CaRuAs (space group P4/nmm)
functional: PBEsol+DMFT
electronic heat capacity coefficient γ: 7.419 mJ/(mol K²)

Sc4CoAl (space group F-43m)
functional: r2SCAN
energy above hull: 13 meV/atom
cohesive energy: 4.35 eV/atom
states at Fermi level: 0.68 per eV per atom
unenhanced Sommerfeld coefficient: 9.66 mJ/(mol K²)
density: 3.69 g/cm³

Ta2PtAl3 (space group R-3m)
functional: r2SCAN
energy above hull: 25 meV/atom
cohesive energy: 6.07 eV/atom
states at Fermi level: 0.39 per eV per atom
unenhanced Sommerfeld coefficient: 5.58 mJ/(mol K²)
density: 11.43 g/cm³
formation energy with spin-orbit coupling: -0.671 eV/atom

Nb7Mo (space group P4/mmm)
functional: PBEsol+DMFT
electronic heat capacity coefficient γ: 24.896 mJ/(mol K²)

La3Ge2Si2 (space group C2/m)
functional: r2SCAN
energy above hull: 0.0 meV/atom
cohesive energy: 4.99 eV/atom
states at Fermi level: 0.35 per eV per atom
unenhanced Sommerfeld coefficient: 5.88 mJ/(mol K²)
density: 5.85 g/cm³

SrPd6Bi4 (space group P-6m2)
functional: r2SCAN
energy above hull: 74 meV/atom
cohesive energy: 3.59 eV/atom
states at Fermi level: 0.44 per eV per atom
unenhanced Sommerfeld coefficient: 11.6 mJ/(mol K²)
density: 10.87 g/cm³
formation energy with spin-orbit coupling: -0.308 eV/atom

Mg2ScCr3Se8 (space group R-3m)
functional: r2SCAN
isochoric heat capacity (50 K): 88 J/(mol K)
isochoric heat capacity (100 K): 206 J/(mol K)
isochoric heat capacity (200 K): 298 J/(mol K)
isochoric heat capacity (298 K): 325 J/(mol K)
isochoric heat capacity (600 K): 343 J/(mol K)
isochoric heat capacity (1000 K): 347 J/(mol K)

Fe4AuAl5 (space group P4/mmm)
functional: r2SCAN
energy above hull: 87 meV/atom
cohesive energy: 4.23 eV/atom
states at Fermi level: 0.41 per eV per atom
unenhanced Sommerfeld coefficient: 9.7 mJ/(mol K²)
density: 7.10 g/cm³
formation energy with spin-orbit coupling: -0.229 eV/atom

Pt4ZnSi3 (space group Pm)
functional: r2SCAN
energy above hull: 0.0 meV/atom
cohesive energy: 5.48 eV/atom
states at Fermi level: 0.21 per eV per atom
unenhanced Sommerfeld coefficient: 3.92 mJ/(mol K²)
density: 12.8 g/cm³
formation energy with spin-orbit coupling: -0.679 eV/atom

amorphous Hf67Si27Zr6 oxide
functional: r²SCAN+rVV10
remark: a learned potential made the glass
vibrational entropy at 300 K: 2.25 k_B per atom
zero-point energy: 77.5 meV/atom

Zr4ON3 (space group Cmmm)
functional: r2SCAN
isochoric heat capacity (50 K): 21.6 J/(mol K)
isochoric heat capacity (100 K): 70.4 J/(mol K)
isochoric heat capacity (200 K): 132.0 J/(mol K)
isochoric heat capacity (298 K): 161.6 J/(mol K)
isochoric heat capacity (600 K): 188.8 J/(mol K)
isochoric heat capacity (1000 K): 195.2 J/(mol K)

Y2Fe7B3 (space group P6/mmm)
functional: r2SCAN
energy above hull: 50 meV/atom
cohesive energy: 5.16 eV/atom
states at Fermi level: 0.26 per eV per atom
unenhanced Sommerfeld coefficient: 7.4 mJ/(mol K²)
density: 6.63 g/cm³

Mn5Cu (space group Cmmm)
functional: PBEsol+DMFT
electronic heat capacity coefficient γ: 47.772 mJ/(mol K²)

ZrTiSi (space group P4/nmm)
functional: PBEsol+DMFT
electronic heat capacity coefficient γ: 8.145 mJ/(mol K²)

BaCa2Zn2Si2 (space group R-3m)
functional: r2SCAN
energy above hull: 104 meV/atom
cohesive energy: 3.03 eV/atom
states at Fermi level: 0.38 per eV per atom
unenhanced Sommerfeld coefficient: 6.23 mJ/(mol K²)
density: 3.94 g/cm³

LaRu2SiGeN (space group I4mm)
functional: PBEsol+DMFT
electronic heat capacity coefficient γ: 4.782 mJ/(mol K²)

MnFe2Pt (space group I4/mmm), on the lattice of MnFe2Ni
functional: PBEsol+DMFT
electronic heat capacity coefficient γ: 30.900 mJ/(mol K²)

V3Cr5 (space group Cmmm)
functional: r2SCAN
energy above hull: 33 meV/atom
cohesive energy: 3.90 eV/atom
states at Fermi level: 0.87 per eV per atom
unenhanced Sommerfeld coefficient: 16.32 mJ/(mol K²)
density: 6.68 g/cm³

La3PtAg2In3 (space group P-62m)
functional: r2SCAN
energy above hull: 51 meV/atom
cohesive energy: 4.07 eV/atom
states at Fermi level: 0.67 per eV per atom
unenhanced Sommerfeld coefficient: 14.13 mJ/(mol K²)
density: 8.54 g/cm³
formation energy with spin-orbit coupling: -0.686 eV/atom

tetragonal Nb5Ge3
functional: r2SCAN
heat capacity at constant pressure at 300 K: 191.2 J/(mol K)
specific heat at 300 K: 0.280 J/(g K)
electrons part of heat capacity: 2.4 J/(mol K)

HfTiGe (space group I4/mmm)
functional: r2SCAN
energy above hull: 7 meV/atom
cohesive energy: 5.72 eV/atom
states at Fermi level: 0.52 per eV per atom
unenhanced Sommerfeld coefficient: 3.66 mJ/(mol K²)
density: 9.33 g/cm³
formation energy with spin-orbit coupling: -0.745 eV/atom

CaLa4Sn15 (space group P4/mmm)
functional: r2SCAN
energy above hull: 13 meV/atom
cohesive energy: 3.85 eV/atom
states at Fermi level: 0.60 per eV per atom
unenhanced Sommerfeld coefficient: 28.4 mJ/(mol K²)
density: 7.19 g/cm³
formation energy with spin-orbit coupling: -0.518 eV/atom

Ti4WRu3 (space group P4/mmm)
functional: r2SCAN
energy above hull: 40 meV/atom
cohesive energy: 6.31 eV/atom
states at Fermi level: 0.43 per eV per atom
unenhanced Sommerfeld coefficient: 8.00 mJ/(mol K²)
density: 9.52 g/cm³
formation energy with spin-orbit coupling: -0.608 eV/atom

La3CuAu (space group Cmcm)
functional: r2SCAN
energy above hull: 64 meV/atom
cohesive energy: 4.20 eV/atom
states at Fermi level: 0.86 per eV per atom
unenhanced Sommerfeld coefficient: 10.15 mJ/(mol K²)
density: 7.92 g/cm³
formation energy with spin-orbit coupling: -0.391 eV/atom